Simulation summary

Q: What does hybrid DFT (HSE06) give for N on the Te site in CdZnTe2 (cadmium zinc telluride) [P3m1, No. 156] (site 1b at 1/3 2/3 0.85)?
A: The transition level above valence band (0/-1) is 0.08 eV and the transition level below conduction band (0/-1) is 1.61 eV.

Task: estimate the hybrid DFT (HSE06) result for P on Al's site in amorphous LaAlO3 (mean over sites) (remark: this method failed its lab check; a learned potential made the glass; the carrier often lies away from the defect).
Answer: transition level above valence band (+2/+1) 4.58 eV, transition level below conduction band (+2/+1) 0.69 eV, transition level above valence band (+1/0) 2.75 eV and transition level below conduction band (+1/0) 2.51 eV

Task: estimate the hybrid DFT (HSE06) result for a vacancy on the Li sublattice in Li3HoSb2 (lithium holmium antimonide) [P-3m1, No. 164] (site 1a at 0 0 0) (remark: 4f levels left out).
Answer: transition level above valence band (0/-1) 0.00 eV and transition level below conduction band (0/-1) 0.14 eV

Task: estimate the DD-RSH-CAM result for Al on the Mg site in AgMg2InTe4 (silver magnesium indium telluride) [I-42m, No. 121] (remark: further charges may be stable).
Answer: transition level above valence band (+1/-1) 2.41 eV and transition level below conduction band (+1/-1) 0.12 eV

Q: What does DD-RSH-CAM give for a vacancy on the Nb sublattice in LaMg2NbN4 (lanthanum magnesium niobium nitride) [Pmn2_1, No. 31] (remark: further charges may be stable)?
A: The transition level above valence band (+3/+1) is 1.66 eV, the transition level below conduction band (+3/+1) is 2.30 eV, the transition level above valence band (+1/0) is 2.66 eV, the transition level below conduction band (+1/0) is 1.30 eV, the transition level above valence band (0/-1) is 2.68 eV and the transition level below conduction band (0/-1) is 1.28 eV.

Task: estimate the DFT (r2SCAN) result for Nb on the Zr site in melt-quenched amorphous Zr2Al2O7 (mean over sites) (remark: the same calculation in HSE06 failed its lab check; a learned potential made the glass).
Answer: transition level above valence band (+1/0) 3.00 eV and transition level above valence band (0/-1) 3.68 eV

Q: What does DFT (r2SCAN) give for Al on Mg's site next to a vacancy of Mg in MgO [Fm-3m]?
A: The transition level above valence band (+2/+1) is -0.39 eV, the transition level above valence band (+1/0) is -0.07 eV and the transition level above valence band (0/-1) is 0.31 eV.

Q: What does r2SCAN with HSE06 band edges give for F on the O site in BaAg2O2 (barium silver oxide) [I4_1/amd, No. 141]?
A: The transition level above valence band (+1/0) is 2.08 eV, the transition level below conduction band (+1/0) is 0.98 eV, the transition level above valence band (0/-1) is 2.14 eV and the transition level below conduction band (0/-1) is 0.92 eV.

Task: estimate the hybrid DFT (HSE06) result for interstitial Mn in C [Fd-3m].
Answer: transition level above valence band (+1/0) 1.87 eV, transition level below conduction band (+1/0) 3.43 eV, transition level above valence band (0/-1) 3.43 eV and transition level below conduction band (0/-1) 1.87 eV

Task: estimate the hybrid DFT (HSE06) result for N on the O site in Ag2CdO4 (silver cadmium oxide) [I4_1/a, No. 88].
Answer: transition level above valence band (0/-1) 2.02 eV and transition level below conduction band (0/-1) 0.13 eV

Task: estimate the hybrid DFT (HSE06) result for a vacancy on the Al sublattice in C54 RuAl2.
Answer: transition level above valence band (0/-1) 0.00 eV, transition level below conduction band (0/-1) 0.59 eV, transition level above valence band (-1/-2) 0.00 eV, transition level below conduction band (-1/-2) 0.59 eV, transition level above valence band (-2/-3) 0.02 eV and transition level below conduction band (-2/-3) 0.57 eV

Task: estimate the r2SCAN+rVV10 with HSE06 band edges result for a vacancy on the Te sublattice in wurtzite ZnTe [P6_3mc, No. 186] (remark: further charges may be stable).
Answer: transition level above valence band (+2/0) 0.76 eV, transition level below conduction band (+2/0) 1.58 eV, transition level above valence band (0/-2) 1.46 eV and transition level below conduction band (0/-2) 0.88 eV

Task: estimate the hybrid DFT (HSE06) result for interstitial Li in Li3NbO4 [I-43m] (remark: further charges may be stable).
Answer: transition level above valence band (+1/0) 4.90 eV and transition level below conduction band (+1/0) 0.74 eV

Task: estimate the hybrid DFT (HSE06) result for Mg on the Y site in Y2(CN2)3 [R-3c, No. 167] (remark: further charges may be stable).
Answer: transition level above valence band (0/-1) 0.64 eV and transition level below conduction band (0/-1) 4.58 eV

Task: estimate the DD-RSH-CAM result for F on the S site in NbS4 (niobium sulfide) [C2/c, No. 15] (site 8f at 0.23 0.31 0.76) (remark: further charges may be stable).
Answer: transition level above valence band (0/-1) 0.61 eV and transition level below conduction band (0/-1) 1.25 eV

Task: estimate the DD-RSH-CAM result for a vacancy on the F sublattice in AgBi4F13 (silver bismuth fluoride) [I-4, No. 82] (site 8g at 0.07 0.36 0.89) (remark: further charges may be stable).
Answer: transition level above valence band (+1/-1) 5.46 eV and transition level below conduction band (+1/-1) 2.52 eV

Q: What does hybrid DFT (HSE06) give for Co on the Al site in melt-quenched amorphous Al2O3 (mean over sites) (remark: this method failed its lab check; a learned potential made the glass; often metastable)?
A: The transition level above valence band (-1/-2) is 5.57 eV and the transition level below conduction band (-1/-2) is -0.10 eV.

Task: estimate the hybrid DFT (HSE06) result for a vacancy on the Y sublattice in Ba2YGaTe5 (barium yttrium gallium telluride) [Cmc2_1, No. 36] (remark: further charges may be stable).
Answer: transition level above valence band (+1/-3) 0.82 eV and transition level below conduction band (+1/-3) 0.26 eV

Task: estimate the r2SCAN+rVV10 with HSE06 band edges result for an interstitial H atom in Sn2P2Se6 [P2_1/c, No. 14] (remark: further charges may be stable).
Answer: transition level above valence band (+1/-1) 0.95 eV and transition level below conduction band (+1/-1) 0.76 eV

Q: What does hybrid DFT (HSE06) give for antisite S on the Ga sublattice in CaGa2S4 (calcium gallium sulfide) [Fddd, No. 70] (site 32h at 0.12 0.26 0.75) (remark: further charges may be stable)?
A: The transition level above valence band (-1/-3) is 2.55 eV and the transition level below conduction band (-1/-3) is 1.40 eV.

Q: What does r2SCAN with HSE06 band edges give for antisite S on the Zn sublattice in HgZnS2 (mercury zinc sulfide) [Cm, No. 8] (site 2a at 0.49 0 0.48) (remark: further charges may be stable)?
A: The transition level above valence band (+3/+2) is 0.13 eV, the transition level below conduction band (+3/+2) is 1.39 eV, the transition level above valence band (+2/+1) is 0.32 eV, the transition level below conduction band (+2/+1) is 1.20 eV, the transition level above valence band (+1/0) is 0.65 eV and the transition level below conduction band (+1/0) is 0.87 eV.

Q: What does r2SCAN with HSE06 band edges give for an O interstitial in tetragonal perovskite SrSnO3 (remark: further charges may be stable)?
A: The transition level above valence band (+1/0) is 0.73 eV, the transition level below conduction band (+1/0) is 2.75 eV, the transition level above valence band (0/-2) is 2.97 eV and the transition level below conduction band (0/-2) is 0.51 eV.

Q: What does PBE0 give for a vacancy on the In sublattice neighboring antisite Zn on the Ga sublattice in InGaZnO4 (indium gallium zinc oxide) [P2/m, No. 10] (an ordered alloy) (remark: the host may rearrange around Zn_Ga–v_In(-1); Zn_Ga–v_In can rearrange into a lower defect)?
A: The transition level above valence band (-1/-3) is 2.15 eV.

Q: What does hybrid DFT (HSE06) give for Bi on Si's site next to interstitial F in diamond cubic Si [Fd-3m]?
A: The transition level above valence band (+2/0) is 0.13 eV and the transition level below conduction band (+2/0) is 1.02 eV.